First-principles data

With r²SCAN, we obtain for LiGeTaO5 (C2/c, no. 15) a convex hull distance ΔE_hull of 8 meV/atom, a cohesive energy of the solid of 5.97 eV atom⁻¹, a mass per unit volume of 5.64 g/cm3 and a formation energy with SOC of -2.513 eV atom⁻¹. With r²SCAN, we obtain for Na2PuF8 (I4/mmm) a convex hull distance ΔE_hull of 47 meV/atom, a cohesive energy of the solid of 4.11 eV atom⁻¹, a mass per unit volume of 4.68 g/cm3 and a formation energy with SOC of -3.017 eV atom⁻¹.